Calculated properties

ordered Al0.5Ga0.5N [R3m, No. 160], 1:1 superlattice / DFT-r2SCAN / elastic Debye temperature: 755.1 K
CaMgNb2B8 [Immm] / DFT-PBEsol / elastic Debye temperature: 950.1 K
Ga6ScAlO12 [R-3, No. 148] / GFN1-xTB (tight binding) / elastic Debye temperature: 353.9 K
LuScGe2O7 [C2, No. 5] / DFT-PBEsol / elastic Debye temperature: 420.4 K
Al3InP2As2 [Pmm2, No. 25] / PET-OMAD-S (machine-learned potential) / elastic Debye temperature: 358.0 K
MgAg2TiSe4 [I-4, No. 82] / DFT-PBEsol / elastic Debye temperature: 161.4 K
Be3Zn5S7Se [P3m1, No. 156] / DFT-PBEsol / elastic Debye temperature: 407.4 K
Ta2VGe6 [C222] / DFT-PBEsol / elastic Debye temperature: 443.6 K
MoRu2Ni [P4/mmm, No. 123] / DFT-PBEsol / elastic Debye temperature: 526.7 K
Ti2PdSi2 [Immm] / DFT-HSE06 / elastic Debye temperature: 539.6 K
ordered Hf0.5Ti0.5C [Pmmn, No. 59] / DFT-PBEsol / elastic Debye temperature: 648.8 K
MnFe5Al3 [Fmm2] / PET-OMat-S (machine-learned potential) / elastic Debye temperature: 520.2 K
KYS2 [P63/mmc] / DFT-r2SCAN / elastic Debye temperature: 347.4 K
Cs4HClBr2 [P2/m] / vdW-DF-C09 / elastic Debye temperature: 125.7 K
In5Cl2Br3 [C2/m] / DFT-PBEsol / elastic Debye temperature: 116.5 K
InGa3N4 [Pmm2] / GFN1-xTB (tight binding) / elastic Debye temperature: 394.3 K